- LiCdO2 (R-3m): PBEsol unit cell volume (hexagonal axes) 128.9 Å³, number of atoms in the cell 12
- MgHgPb (F-43m): r²SCAN unit cell volume 339.0 Å³, number of atoms in the cell 12
- Sr4Po3S (Pm-3m): r2SCAN+D3(BJ)-ATM unit cell volume 294.3 Å³, number of atoms in the cell 8
- CsAu3Te2 (P-3m1): r²SCAN unit cell volume 214.7 Å³, number of formula units Z 1